DFT results

| formula | space group | method | result |
|---|---|---|---|
| triclinic RhTiF6 | #2 | r2SCAN+U | electrons per atom (filled shells, Rh 4d) 7.4; band centre from the valence band top (filled shells, Rh 4d) -1.11 eV; electrons per atom (filled shells, Ti 3d) 1.7; band centre from the valence band top (filled shells, Ti 3d) -6.09 eV; electrons per atom (filled shells, F 2p) 5.5; band centre from the valence band top (filled shells, F 2p) -5.25 eV |
| CaAg2In3 | Immm | r2SCAN meta-GGA | electrons per atom (filled shells, Ag 4d) 9.8; band centre from the Fermi level (filled shells, Ag 4d) -5.21 eV; electrons per atom (filled shells, In 5s) 1.3; band centre from the Fermi level (filled shells, In 5s) -5.36 eV; electrons per atom (filled shells, In 5p) 2.3; band centre from the Fermi level (filled shells, In 5p) -2.76 eV |
| Y6GeSi2Te3 | C2/m | r2SCAN+rVV10 | electrons per atom (filled shells, Y 4d) 2.0; band centre from the Fermi level (filled shells, Y 4d) -2.35 eV; electrons per atom (filled shells, Ge 4s) 1.4; band centre from the Fermi level (filled shells, Ge 4s) -7.80 eV; electrons per atom (filled shells, Ge 4p) 3.3; band centre from the Fermi level (filled shells, Ge 4p) -1.29 eV |
| triclinic CsZnVP6O18 | #1 | r2SCAN+U | electrons per atom (filled shells, Cs 5p) 6.0; band centre from the valence band top (filled shells, Cs 5p) -7.10 eV; electrons per atom (filled shells, Zn 3d) 10; band centre from the valence band top (filled shells, Zn 3d) -4.09 eV; electrons per atom (filled shells, V 3d) 3.0; band centre from the valence band top (filled shells, V 3d) -2.15 eV |
| monoclinic Ti3Fe2Pd2As4 | #6 | r2SCAN meta-GGA | electrons per atom (filled shells, As 4s) 1.6; band centre from the Fermi level (filled shells, As 4s) -12.06 eV; electrons per atom (filled shells, As 4p) 3.9; band centre from the Fermi level (filled shells, As 4p) -4.15 eV |
| La2PtCu2 | C2/m | r2SCAN meta-GGA | electrons per atom (filled shells, Cu 3d) 9.7; band centre from the Fermi level (filled shells, Cu 3d) -3.06 eV |
| MnNpO4(OH)2 | P-1 | r2SCAN+U | electrons per atom (filled shells, O 2p) 4.6; band centre from the valence band top (filled shells, O 2p) -3.13 eV; electrons per atom (filled shells, H 1s) 0.3; band centre from the valence band top (filled shells, H 1s) -6.22 eV |
| monoclinic TmP5O14 | #15 | r2SCAN meta-GGA | electrons per atom (filled shells, Tm 5d) 1.1; band centre from the valence band top (filled shells, Tm 5d) -3.77 eV; electrons per atom (filled shells, P 3p) 1.1; band centre from the valence band top (filled shells, P 3p) -5.94 eV; electrons per atom (filled shells, O 2p) 4.9; band centre from the valence band top (filled shells, O 2p) -3.09 eV |
| tetragonal Hf2RuAu | #123 | r2SCAN meta-GGA | electrons per atom (filled shells, Hf 5d) 3.0; band centre from the Fermi level (filled shells, Hf 5d) -2.91 eV; electrons per atom (filled shells, Ru 4d) 7.4; band centre from the Fermi level (filled shells, Ru 4d) -3.00 eV; electrons per atom (filled shells, Au 5d) 9.5; band centre from the Fermi level (filled shells, Au 5d) -5.43 eV |
| orthorhombic BaGa2Si2 | #63 | r2SCAN meta-GGA | electrons per atom (filled shells, Ba 5p) 5.9; band centre from the Fermi level (filled shells, Ba 5p) -14.24 eV; electrons per atom (filled shells, Ga 4s) 1.1; band centre from the Fermi level (filled shells, Ga 4s) -7.04 eV; electrons per atom (filled shells, Ga 4p) 2.3; band centre from the Fermi level (filled shells, Ga 4p) -3.66 eV |
| Sc2InS | R-3m | r2SCAN meta-GGA | electrons per atom (filled shells, S 3p) 4.7; band centre from the Fermi level (filled shells, S 3p) -5.47 eV |
| beta-NiZn | #221 | r2SCAN meta-GGA | electrons per atom (filled shells, Ni 3d) 9.1; band centre from the Fermi level (filled shells, Ni 3d) -1.91 eV; electrons per atom (filled shells, Zn 3d) 10; band centre from the Fermi level (filled shells, Zn 3d) -7.48 eV |
| triclinic Rb2PbPu3O12 | #2 | r2SCAN+U | electrons per atom (filled shells, Pu 6d) 1.6; band centre from the valence band top (filled shells, Pu 6d) -3.59 eV; electrons per atom (filled shells, Pu 5f) 4.8; band centre from the valence band top (filled shells, Pu 5f) -2.00 eV; electrons per atom (filled shells, O 2p) 4.5; band centre from the valence band top (filled shells, O 2p) -2.43 eV |
| γ-Na2MoO4 | - | r2SCAN meta-GGA | electrons per atom (filled shells, Mo 4d) 3.5; band centre from the valence band top (filled shells, Mo 4d) -3.24 eV; electrons per atom (filled shells, O 2p) 4.9; band centre from the valence band top (filled shells, O 2p) -1.49 eV |
| hexagonal BaMo6Te3S3 | #174 | r2SCAN+rVV10 | electrons per atom (filled shells, Te 5p) 4.5; band centre from the Fermi level (filled shells, Te 5p) -3.42 eV; electrons per atom (filled shells, S 3p) 4.6; band centre from the Fermi level (filled shells, S 3p) -4.46 eV |
| trigonal EuMn2O8 | #164 | r2SCAN+rVV10 | electrons per atom (filled shells, Eu 5d) 0.9; band centre from the Fermi level (filled shells, Eu 5d) -4.65 eV; electrons per atom (filled shells, Eu 4f) 6.4; band centre from the Fermi level (filled shells, Eu 4f) -0.67 eV; electrons per atom (filled shells, Mn 3d) 4.7; band centre from the Fermi level (filled shells, Mn 3d) -5.95 eV |